We ran PBEsol on CaScGeH (P3m1) (on the lattice of CaGaGeH) and found that its mean nearest-neighbor separation is 2.226 Å and its average first-shell bond length around the Sc site is 2.038 Å. We ran PBEsol on WMo (P21/m, monoclinic) (keeping the TiMo lattice) and found that its mean nearest-neighbor separation is 2.630 Å and its average nearest-neighbor distance at the 14-coordinate W site is 2.903 Å. When the (11-20) surface of SrBi2O6 (P-31m) (11.1 Å film) is calculated with r2SCAN, the mean nearest-neighbor separation is 2.113 Å, the film thickness (nucleus to nucleus) is 10.35 Å and the minimum distance between any two atoms is 1.956 Å. We ran r2SCAN on a (0 1 0) slab of Ta5NbC3N3 (Amm2, orthorhombic) (d_slab = 13.6 Å) and found that its mean nearest-neighbor separation is 2.069 Å, its film thickness (nucleus to nucleus) is 12.69 Å and its minimum distance between any two atoms is 1.951 Å.